r2SCAN+rVV10 gives La₂YAlN (space group No. 123) an energy above the convex hull of 84 meV atom⁻¹, a cohesive energy of the solid of 5.20 eV/atom, an electronic DOS g(E_F) of 0.44 per eV per atom, a Sommerfeld constant without mass enhancement of 5.20 mJ/(mol K²) and a D_calc of 5.47 g/cc. r2SCAN+rVV10 gives BiPd₂Te₂ (space group No. 194) an energy above the convex hull of 30 meV atom⁻¹, a cohesive energy of the solid of 3.63 eV/atom, an electronic DOS g(E_F) of 0.48 per eV per atom, a Sommerfeld constant without mass enhancement of 5.70 mJ/(mol K²), a D_calc of 9.44 g/cc and a formation energy per atom including spin-orbit coupling of -0.311 eV/atom.